Calculated properties

According to r²SCAN, FeV₂Ti (space group Immm) has a theoretical band gap of 0.0 eV. According to r²SCAN, GaLi₃Cs₂O₄ (space group Ibam) has a lattice constant a of 5.021 Å, a lattice constant b of 9.987 Å and a lattice constant c of 11.86 Å. At the HSE level, C₁₅H₁₄O₄S (space group P1̄) shows a theoretical band gap of 3.1 eV. According to HSE, C₁₂H₆CdF₂N₂O₄ (space group C2/c) has a theoretical least direct gap of 4.71 eV and a theoretical band gap with spin-orbit coupling of 4.65 eV. At the r²SCAN level, CoZrGe (space group P4/nmm) shows a states at the Fermi level of 0.43 per eV per atom. According to r²SCAN, AgDySb₂ (space group P4/nmm) has a resistivity times mean free path along worst axis of 69.8 ×10⁻¹⁶ Ω m². At the r2SCAN+rVV10 with HSE06 band edges level, the HfGeO₄ (112)/Y₂SiO₅ (101̄) heterojunction shows a valence offset (film less substrate) of -0.404 eV and a conduction offset (film less substrate) of -0.722 eV. At the HSE06+BSE level, CO₂ (space group R3̄m) (pressure: 1.5 GPa) shows a binding energy of the lowest direct exciton of 5.025 eV, an energy of the lowest bright exciton of 8.023 eV, an onset of strong absorption (10 per μm) of 7.817 eV, a reflectance at 589 nm of 4.845 % and a refractive index at 589 nm of 1.565. In the lab, CO2 (solid, Pa-3) at ambient pressure shows a refractive index of 1.41 (at 589 nm). According to HSE, RhGaCa₂O₅ (space group Cmc2₁) has a theoretical least direct gap of 3.32 eV and a theoretical band gap with spin-orbit coupling of 3.32 eV. According to r2SCAN + spin-orbit coupling, Sr₃SiO (space group Imma) (remark: The undoped crystal's own electrons and holes change the coefficient by 10 μV/K or more up to 10¹⁸ per cm³ at 600 K and up to 10¹⁹ at 900 K, and the second set's often at heavier doping and lower temperature too. Those values hang on the gap, and on giving electrons and holes the same relaxation time. r2SCAN usually makes a gap too narrow. HSE06 gives these bands a gap of 0.58 eV) has a undoped conductivity over relaxation time (300 K) of 0.00078 ×10¹⁸ per Ω m s, a undoped conductivity over relaxation time (600 K) of 0.099 ×10¹⁸ per Ω m s and a undoped conductivity over relaxation time (900 K) of 0.65 ×10¹⁸ per Ω m s. At the r2SCAN+U, by a search for non-collinear orders level, Cr₃FeMn₂O₈ (space group R3̄m) shows a net moment with spins free to turn of 0.00 μB per formula unit. At the r2SCAN+rVV10 level, CdAg₂IBr₃ (space group P1) shows an electrons per atom (filled shells, Ag 4d) of 9.9, a band centre from the valence band top (filled shells, Ag 4d) of -2.29 eV, an electrons per atom (filled shells, Cd 4d) of 10, a band centre from the valence band top (filled shells, Cd 4d) of -7.98 eV, an electrons per atom (filled shells, I 5p) of 5.5 and a band centre from the valence band top (filled shells, I 5p) of -1.94 eV.